DFT results

| Formula | Symmetry | System | Functional | Remark | Result |
|---|---|---|---|---|---|
| tetragonal Zn3Hf | P4/mmm | - | HSE | - | bulk modulus 91 GPa |
| MgY2HfO6 | R-3 | - | GGA-PBEsol | - | volume 12.4 Å³ per atom |
| SrCu6Si2 | P4/mmm | - | r²SCAN | - | net moment 0.00 μB per atom |
| rhombohedral Ni4Ti3Sc | R-3m | - | r²SCAN | - | theoretical band gap 0.00 eV |
| tetragonal MnTaZr2 | P4mm | - | r²SCAN | - | mean Bader basin volume (Zr) 18.6 Å³; mean Bader basin volume (Ta) 19.6 Å³; mean Bader basin volume (Mn) 16.6 Å³ |
| rhombohedral RaCN2 | R-3m | - | r2SCAN+SOC | - | r2SCAN gap with the coupling 2.66 eV |
| monoclinic Pt4RhTa | C2/m | - | r²SCAN | - | states at the Fermi level 0.78 per eV per atom |
| orthorhombic Al2In2SbAs3 | Cmmm | - | HSE | - | theoretical band gap 0.00 eV |
| monoclinic zirconium oxide | P2_1/c | C at the O position (CO), 4e (0.43, 0.17, 0.66), under optimal growth conditions for forming this defect | r2SCAN with HSE06 band edges | further charges may be stable | formation energy with Fermi level at valence band top (charge +4) -6.79 eV; formation energy with Fermi level at valence band top (charge +3) -4.40 eV; formation energy with Fermi level at valence band top (charge +2) -1.40 eV; formation energy with Fermi level at valence band top (charge +1) 1.50 eV; formation energy with Fermi level at valence band top (charge 0) 4.66 eV; formation energy with Fermi level at valence band top (charge -1) 7.62 eV |
| orthorhombic InAu3Pd2 | Fddd | - | r²SCAN | - | electrons per atom (filled shells, Pd 4d) 9.4; band centre from the Fermi level (filled shells, Pd 4d) -2.51 eV; electrons per atom (filled shells, Au 5d) 9.7; band centre from the Fermi level (filled shells, Au 5d) -4.54 eV; electrons per atom (filled shells, In 5s) 1.2; band centre from the Fermi level (filled shells, In 5s) -6.47 eV |
| monoclinic Cr2FeNaO8 | C2/m | - | r2SCAN+U | - | field gradient Vzz (Cr) 1.22 ×10²¹ V/m²; field gradient's asymmetry (Cr) 0.06; quadrupole coupling size (Cr) 4.42 MHz; highest NQR line (Cr) 2.21 MHz |
| tetragonal HfScAs | P4/nmm | with the lattice vectors of ScHfSb | HSEsol | - | theoretical band gap 0.00 eV |